First-principles data

1. MgPbO₃ in R3c, element: Pb: PBEsol, harmonic, at constant volume harmonic heat capacity at 298 K by PBEsol 99.5 J/(mol K)
2. In₃ZrN₄ in Pm3̄m: PET-OMAD-S (machine-learned potential) mean linear thermal expansion coefficient at 300 K 15.87 10⁻⁶/K, mean Grüneisen parameter at 300 K 2.929, heat capacity at constant pressure at 300 K 178.48 J/(mol K), entropy at 298.15 K 195.04 J/(mol K)
3. MgZnSSe in P3m1: PET-OMAD-S (machine-learned potential) lowest optical phonon at the zone centre (negative if imaginary) 55.60 cm⁻¹, mean linear thermal expansion coefficient at 300 K 6.782 10⁻⁶/K, thermal expansion coefficient across the c axis at 300 K 8.160 10⁻⁶/K, thermal expansion coefficient along the c axis at 300 K 4.026 10⁻⁶/K, mean Grüneisen parameter at 300 K 0.693, heat capacity at constant pressure at 300 K 91.72 J/(mol K)
4. WNb in Pm3̄m: PET-OMAD-S (machine-learned potential) mean linear thermal expansion coefficient at 300 K 6.362 10⁻⁶/K, mean Grüneisen parameter at 300 K 1.742, heat capacity at constant pressure at 300 K 47.70 J/(mol K), entropy at 298.15 K 66.86 J/(mol K)
5. CeS2 in Fm-3m: r2SCAN, quasi-harmonic to first order, at constant pressure heat capacity at constant pressure at 300 K by r2SCAN 71.4 J/(mol K)
6. L10 PdAu in P4/mmm: PET-OMAD-S (machine-learned potential) mean linear thermal expansion coefficient at 300 K 12.48 10⁻⁶/K, mean Grüneisen parameter at 300 K 2.580, heat capacity at constant pressure at 300 K 49.70 J/(mol K), entropy at 298.15 K 79.88 J/(mol K)
7. LiAg in I4₁/amd: DFT (PBEsol) lowest optical phonon at the zone centre (negative if imaginary) 112.8 cm⁻¹, mean linear thermal expansion coefficient at 300 K 22.57 10⁻⁶/K, mean Grüneisen parameter at 300 K 1.432, heat capacity at constant pressure at 300 K 46.96 J/(mol K), entropy at 298.15 K 64.78 J/(mol K)
8. HgRhSrH in P6̄m2: PBEsol, quasi-harmonic to first order, at constant pressure, with the electrons' part, if any heat capacity at constant pressure at 300 K by PBEsol 85.6 J/(mol K)